Simulation summary

Sc₅HfZr₂ intermetallic [Pbam] was studied in DFT-r2SCAN, where its unscreened plasma energy of free electrons equals 2.15 eV, its least unscreened plasma energy over polarisations equals 1.93 eV, its lowest plasmon equals 14.70 eV, its plasmonic quality −ε1/ε2 at 633 nm equals 0.27, its sunlight absorbed by an opaque piece equals 40 % and its daylight through a 10 nm film equals 30 %.
Ti₄PN₃ [P6₃/mmc] was studied in DFT-r2SCAN, where its unscreened plasma energy of free electrons equals 3.05 eV, its least unscreened plasma energy over polarisations equals 2.89 eV, its lowest plasmon equals 16.05 eV, its plasmonic quality −ε1/ε2 at 633 nm equals 1.0, its sunlight absorbed by an opaque piece equals 34 % and its daylight through a 10 nm film equals 33 %.
SrMg₅Pt₂ intermetallic [Immm] was studied in DFT-r2SCAN, where its unscreened plasma energy of free electrons equals 5.13 eV, its least unscreened plasma energy over polarisations equals 4.97 eV, its lowest plasmon equals 8.73 eV, its plasmonic quality −ε1/ε2 at 633 nm equals 1.1, its sunlight absorbed by an opaque piece equals 27 % and its daylight through a 10 nm film equals 37 %.
zirconium silicide (Zr₃Si) [Pnma] was studied in DFT-r2SCAN, where its unscreened plasma energy of free electrons equals 2.32 eV, its least unscreened plasma energy over polarisations equals 1.91 eV, its lowest plasmon equals 16.69 eV, its sunlight absorbed by an opaque piece equals 44 %, its daylight through a 10 nm film equals 23 % and its width of hyperbolic range equals 0.00 eV.
Within DFT-r2SCAN, yttrium nickel ruthenium silicide (Y₂Ni₃RuSi₄) [P4̄m2] is found to have a unscreened plasma energy of free electrons of 3.91 eV, a least unscreened plasma energy over polarisations of 2.22 eV, a lowest plasmon of 17.92 eV, a plasmonic quality −ε1/ε2 at 633 nm of 0.12, a sunlight absorbed by an opaque piece of 44 % and a daylight through a 10 nm film of 31 %.
Within r2SCAN+rVV10, thallium silver protactinium selenide (Tl₃Ag₂PaSe₆) [C2/m] is found to have a unscreened plasma energy of free electrons of 1.85 eV, a least unscreened plasma energy over polarisations of 0.50 eV, a lowest plasmon of 12.33 eV, a sunlight absorbed by an opaque piece of 65 %, a daylight through a 10 nm film of 47 % and a width of hyperbolic range of 0.06 eV.
strontium aluminum titanium oxide (Sr₃AlTi₂O₉) [P3̄m1] was studied in DFT-r2SCAN, where its unscreened plasma energy of free electrons equals 1.89 eV, its lowest plasmon equals 1.05 eV, its width of clear window above plasmon equals 2.51 eV, its sunlight absorbed by an opaque piece equals 81 %, its daylight through a 10 nm film equals 96 % and its width of hyperbolic range equals 0.00 eV.
Within DFT-r2SCAN, indium germanide (In₄Ge) [C2/m] is found to have a unscreened plasma energy of free electrons of 8.57 eV, a least unscreened plasma energy over polarisations of 8.14 eV, a lowest plasmon of 11.95 eV, a plasmonic quality −ε1/ε2 at 633 nm of 1.3, a sunlight absorbed by an opaque piece of 15 % and a daylight through a 10 nm film of 12 %.
Within DFT-r2SCAN, Ag₂Au₈Ga intermetallic [C2/m] is found to have a unscreened plasma energy of free electrons of 6.66 eV, a least unscreened plasma energy over polarisations of 6.34 eV, a plasmonic quality −ε1/ε2 at 633 nm of 2.3, a sunlight absorbed by an opaque piece of 22 %, a daylight through a 10 nm film of 45 % and a width of hyperbolic range of 0.00 eV.
Within DFT-r2SCAN, hafnium silicide (Hf₂Si) [P6₃/mmc] is found to have a unscreened plasma energy of free electrons of 2.63 eV, a least unscreened plasma energy over polarisations of 2.15 eV, a lowest plasmon of 18.01 eV, a sunlight absorbed by an opaque piece of 40 %, a daylight through a 10 nm film of 21 % and a width of hyperbolic range of 0.00 eV.
Within r2SCAN+rVV10, La₄C₂Cl₅ [Immm] is found to have a unscreened plasma energy of free electrons of 1.84 eV, a least unscreened plasma energy over polarisations of 0.16 eV, a lowest plasmon of 1.07 eV, an interband onset of 0.51 eV, a width of clear window above plasmon of 0.38 eV and a sunlight absorbed by an opaque piece of 73 %.
Ti₂PtZn₂ intermetallic [I4/mmm] was studied in DFT-r2SCAN, where its unscreened plasma energy of free electrons equals 4.72 eV, its least unscreened plasma energy over polarisations equals 4.65 eV, its lowest plasmon equals 13.29 eV, its sunlight absorbed by an opaque piece equals 43 %, its daylight through a 10 nm film equals 24 % and its width of hyperbolic range equals 0.00 eV.
LaSc₃Ni₈ intermetallic [P3m1] was studied in DFT-r2SCAN, where its unscreened plasma energy of free electrons equals 2.38 eV, its least unscreened plasma energy over polarisations equals 2.05 eV, its lowest plasmon equals 10.95 eV, its plasmonic quality −ε1/ε2 at 633 nm equals 0.16, its sunlight absorbed by an opaque piece equals 37 % and its daylight through a 10 nm film equals 18 %.
Within DFT-r2SCAN, VFe2Ni [P4/mmm] is found to have a unscreened plasma energy of free electrons of 4.24 eV, a least unscreened plasma energy over polarisations of 4.15 eV, a lowest plasmon of 12.87 eV, a sunlight absorbed by an opaque piece of 39 %, a daylight through a 10 nm film of 10 % and a width of hyperbolic range of 0.00 eV.
Within DFT-r2SCAN, Sc2ZrNi4Ge4 [Immm] is found to have a unscreened plasma energy of free electrons of 2.77 eV, a least unscreened plasma energy over polarisations of 2.26 eV, a lowest plasmon of 17.18 eV, a sunlight absorbed by an opaque piece of 48 %, a daylight through a 10 nm film of 24 % and a width of hyperbolic range of 0.00 eV.
Y₂NiPt₃Ga₂ intermetallic [P3m1] was studied in DFT-r2SCAN, where its unscreened plasma energy of free electrons equals 4.71 eV, its least unscreened plasma energy over polarisations equals 3.59 eV, its lowest plasmon equals 13.67 eV, its plasmonic quality −ε1/ε2 at 633 nm equals 0.37, its sunlight absorbed by an opaque piece equals 38 % and its daylight through a 10 nm film equals 33 %.